r²SCAN with HSE06 band edges run on Pr2MoB2O9 (P-1), Si_{B}, Wyckoff 2i, x = 0.24, y = 0.75, z = 0.84, growth conditions giving the defect its lowest formation energy finished: formation energy in the +1 charge state with the Fermi level at the valence band maximum = -1.88 eV, formation energy in the 0 charge state with the Fermi level at the valence band maximum = 1.53 eV
DFT-r2SCAN run on Sr3Ca4Sn3N2 (Cmmm) finished: partial DOS of Sr 4d states at EF per eV and Sr atom = 0.12, partial DOS of Ca 3d states at EF per eV and Ca atom = 0.058, partial DOS of Sn 5s states at EF per eV and Sn atom = 0.036, partial DOS of Sn 5p states at EF per eV and Sn atom = 0.24, partial DOS of N 2p states at EF per eV and N atom = 0.038
DFT-HSE06 run on Li5TaO5 (C2/m), W_{Ta} finished: trap level Et − Ev (+/0) = 3.55 eV, donor ionization energy (+/0) = 1.82 eV, acceptor ionization energy (0/-) = 4.44 eV, trap depth Ec − Et (0/-) = 0.92 eV
optB86b-vdW run on LiTa2NbO8 (Cm) (remark: doubtful: it includes the strain energy of another functional's geometry) finished: formation energy = -2.80 eV/atom
DFT-r2SCAN run on Hf5Ga2Sb (I4/mcm) finished: formation energy = -0.53 eV/atom
r²SCAN+rVV10 run on BiCdO2Cl (P21/m) finished: bulk modulus divided by modulus of rigidity = 2.77, speed of longitudinal sound waves = 3.50 km s⁻¹, shear sound velocity = 1.73 km s⁻¹, mean acoustic wave velocity = 1.94 km s⁻¹, Debye temperature = 218 K, minimum lattice thermal conductivity κ_min = 0.55 W/(m K)
DFT-HSE06 run on TlNbO3 (thallium niobate) (R-3) finished: calculated Eg (monolayer) = 4.45 eV
DFT-r2SCAN run on chalcopyrite MgSnP2, T = 600 K finished: size of cubic forces relative to harmonic forces in per cent for classical thermal motion = 25, percentage share of four-phonon interactions in the scattering of heat-conducting phonons = 15, percentage of lattice thermal conductivity from wave-like tunnelling = 2
DFT-r2SCAN run on Cu3(CO3)2(OH)2 (P21/c) (remark: without LO-TO splitting) finished: maximum zone-center phonon frequency (no LO-TO splitting) = 3600 cm⁻¹
r²SCAN+U run on Ba2HfVO6 (I4/mmm) finished: barium 5p occupation number per atom = 5.9, DOS-weighted average of E − E_VBM over occupied Ba 5p states = -11.35 eV, hafnium 5d occupation number per atom = 1.8, DOS-weighted average of E − E_VBM over occupied Hf 5d states = -3.99 eV, vanadium 3d occupation number per atom = 2.9, DOS-weighted average of E − E_VBM over occupied V 3d states = -3.41 eV
DFT-r2SCAN run on HoMgCd(10-11) surface (P-62m) finished: surface energy = 1.16 J/m2
DFT-r2SCAN run on La9MgIn2 (P4/mmm) finished: lanthanum 5d occupation number per atom = 2.3, centroid of the occupied La 5d PDOS (EF = 0) = -0.97 eV, lanthanum 4f occupation number per atom = 0.1, centroid of the occupied La 4f PDOS (EF = 0) = -0.69 eV, indium 5s occupation number per atom = 1.2, centroid of the occupied In 5s PDOS (EF = 0) = -5.16 eV
r²SCAN + SOC run on Pb3Zr2TiO9 (Cm), hole-type charge carriers finished: thermoelectric power (TEP) at 600 K with doping of 1e+18 per cubic centimetre = 619 μV/K, thermoelectric power (TEP) at 600 K with doping of 1e+19 per cubic centimetre = 422 μV/K, thermoelectric power (TEP) at 600 K with doping of 1e+20 per cubic centimetre = 242 μV/K, thermoelectric power (TEP) at 600 K with doping of 1e+21 per cubic centimetre = 104 μV/K
DD-RSH-CAM run on Sc(TeO3)F (Pnna), Te on Sc's site finished: trap level Et − Ev (+/-) = 3.66 eV, trap depth Ec − Et (+/-) = 2.27 eV
DFT-r2SCAN run on SrHf(PO4)2 (P-3) finished: shortest P–O bond length = 1.50 Å, shortest Hf–O bond length = 2.05 Å, shortest Sr–O bond length = 2.77 Å
r²SCAN+rVV10 run on C14H12B2O4 (P21/c) finished: carbon 2p occupation number per atom = 2.9, DOS-weighted average of E − E_VBM over occupied C 2p states = -4.54 eV, hydrogen 1s occupation number per atom = 0.6, DOS-weighted average of E − E_VBM over occupied H 1s states = -6.29 eV, boron 2p occupation number per atom = 1.3, DOS-weighted average of E − E_VBM over occupied B 2p states = -5.63 eV